Calculated properties

formula; symmetry; case; method; remark; result
CaAg2O4; I4_1/a, #88; n-type conduction; HSE06 with spin–orbit coupling; -; "highest power factor over relaxation time (300 K) 5.7 ×10¹⁰ W/(m K² s); highest power factor over relaxation time (600 K) 14 ×10¹⁰ W/(m K² s); highest power factor over relaxation time (900 K) 21 ×10¹⁰ W/(m K² s)"
tungstenite (tungsten(IV) sulfide); P6_3/mmc, #194; hole carriers; HSE06 with spin–orbit coupling; -; "highest power factor over relaxation time (300 K) 4.8 ×10¹⁰ W/(m K² s); highest power factor over relaxation time (900 K) 27 ×10¹⁰ W/(m K² s)"
Cs2NaTlF6; Fm-3m, #225; hole carriers; HSE06 with spin–orbit coupling; The holes are so heavy that they may hop rather than move in bands, which the calculation assumes; "highest power factor over relaxation time (300 K) 15 ×10¹⁰ W/(m K² s); highest power factor over relaxation time (600 K) 18 ×10¹⁰ W/(m K² s); highest power factor over relaxation time (900 K) 19 ×10¹⁰ W/(m K² s)"
AgScTe2; P-3m1, #164; n-type conduction; HSE06 with spin–orbit coupling; -; "highest power factor over relaxation time (300 K) 15 ×10¹⁰ W/(m K² s); highest power factor over relaxation time (600 K) 47 ×10¹⁰ W/(m K² s); highest power factor over relaxation time (900 K) 84 ×10¹⁰ W/(m K² s)"
glaserite-type K3YV2O8; -; hole carriers; HSE06 with spin–orbit coupling; -; "highest power factor over relaxation time (300 K) 25 ×10¹⁰ W/(m K² s); highest power factor over relaxation time (600 K) 32 ×10¹⁰ W/(m K² s); highest power factor over relaxation time (900 K) 33 ×10¹⁰ W/(m K² s)"